Calculations on Au$_{3}$PSSe$_{3}$ [Cm] with r2SCAN+D4+SOC yield a cell volume V (16 atoms) of 370.6 Å³ and a volume per atom of 23.16 Å³.

With r2SCAN+U, we obtain for Cu$_{3}$SnO$_{5}$ [C2/c] a cell volume V (Z = 8) of 846.7 Å³ and a volume per atom of 11.76 Å³.

Calculations on MnBi$_{2}$Te$_{4}$ [R$\bar{3}$m] with rev-vdW-DF2 yield a cell volume V (hexagonal axes) of 662.5 Å³ and a number of atoms in the cell of 21.

With r2SCAN+D3(BJ), we obtain for C$_{31}$H$_{16}$Br$_{2}$N$_{9}$ [P$\bar{1}$] a cell volume V of 1381 Å³, a number of formula units Z of 2 and a volume per atom of 11.90 Å³.

Calculations on silicon(IV) oxide [R32] with PET-OMat-S (machine-learned potential) yield a cell volume V (hexagonal axes) of 442.8 Å³ and a number of atoms in the cell of 27.

Calculations on Pb4S3Se [P21/m] with PET-OMat-S (machine-learned potential) yield a cell volume V of 444.9 Å³ and a number of formula units Z of 2.

With PET-OMAD-S (machine-learned potential), we obtain for Ta$_{2}$CSi [Pmc2$_{1}$] (remark: doubtful: it relaxed to a cell whose proportions differ from the given one's by over 8%) a cell volume V (Z = 2) of 115.2 Å³.

With MACE-MPA-0 (machine-learned potential), we obtain for Sc$_{2}$Sn$_{2}$O$_{7}$ [Fd$\bar{3}$m] a cell volume V (88 atoms) of 1065 Å³.

With DFT-PBEsol, we obtain for ScGa$_{2}$AlN$_{4}$ [P$\bar{4}$2m] a cell volume V (8 atoms) of 94.70 Å³.

Calculations on Mn3RhAs [P-4m2] with DFT-PBEsol yield a cell volume V (Z = 1) of 84.15 Å³.

With DFT-r2SCAN, we obtain for Sc$_{2}$CuAgSn$_{2}$S$_{6}$ [Cm] a cell volume V (24 atoms) of 519.9 Å³.

Calculations on Ru$_{5}$Ni$_{2}$Ge$_{4}$ [P3m1] with DFT-PBEsol yield a cell volume V of 150.9 Å³, a number of atoms in the cell of 11 and a volume per atom of 13.72 Å³.